With r2SCAN, we obtain for the 151Eu Mössbauer spectrum of EuAl2Si2 [P-3m1] an isomer shift against EuF3 (Eu) of -8.8 mm/s, a quadrupole coupling (Eu) of 0.56 mm/s, a field gradient Vzz (Eu) of 0.44 ×10²¹ V/m² and a field gradient's asymmetry (Eu) of 0.00.
Calculations on the 151Eu Mössbauer spectrum of EuMnOsP2 [I-4m2] with r2SCAN yield an isomer shift against EuF3 (Eu) of -10.2 mm/s, a quadrupole coupling (Eu) of -6.55 mm/s, a field gradient Vzz (Eu) of -5.21 ×10²¹ V/m² and a field gradient's asymmetry (Eu) of 0.33.
Calculations on the 151Eu Mössbauer spectrum of NaEuB12 [Fm-3m] with r2SCAN yield an isomer shift against EuF3 (Eu) of -8.7 mm/s, a quadrupole coupling (Eu) of -0.60 mm/s, a field gradient Vzz (Eu) of -0.48 ×10²¹ V/m² and a field gradient's asymmetry (Eu) of 0.00.